1. monolayer PtSe2 on a TiSe2 electrode: r2SCAN+rVV10 work of adhesion W_adh for rigid separation 0.270 J/m^2, vertical separation dz at the interface 3.34 Å, WF of the contact 5.53 eV, change in vacuum level upon adsorption of the 2D material -0.158 eV